ytterbium in Fm-3m, cubic was studied in DFT-HSE06, where its unit cell volume equals 175.8 Å³ and its number of atoms in the cell equals 4.
Within DFT-r2SCAN, RuSi4 in R-3m, rhombohedral is found to have a unit cell volume (hexagonal axes, Z = 3) of 240.2 Å³ and a volume per atom of 16.01 Å³.
Ge4NiPt3Ti4 in P-43m, cubic was studied in DFT (LDA), where its unit cell volume (12 atoms) equals 194.6 Å³.
zinc-blende SiGe in F-43m was studied in Tersoff (force field), where its unit cell volume equals 170.2 Å³ and its number of atoms in the cell equals 8.
Within DFT-r2SCAN, WC-type zirconium monotelluride is found to have a unit cell volume (Z = 1) of 48.55 Å³.
Within DFT-r2SCAN, C4Ti3W in R-3m, rhombohedral is found to have a unit cell volume (hexagonal axes, 24 atoms) of 244.1 Å³.
Within DFT (LDA), BeGeAs2 in R3m is found to have a unit cell volume (hexagonal axes) of 232.2 Å³, a number of formula units Z of 3 and a volume per atom of 19.35 Å³.
Within r2SCAN+rVV10, KGe30MoTe8Se24 in Cm is found to have a unit cell volume (128 atoms) of 3146 Å³ and a volume per atom of 24.58 Å³.